NiAg₂Rb₃Cl₉ (P3̄m1, No. 164) was studied in hybrid DFT (HSE06), where its largest magnitude of the magnetisation integrated over one Ni-centred atomic sphere equals 1.60 μB. Within hybrid DFT (HSE06), NiCuLa₄O₈ (C2/m, No. 12) is found to have a calculated energy gap of 2.74 eV.